When TiPo2O6 (Pbcn) is calculated with HSE06, the magnetic moment per formula unit is 0.00 μB.
When ScCr6Si6 (P6/mmm) is calculated with r²SCAN, the magnetic moment per formula unit is 0.00 μB.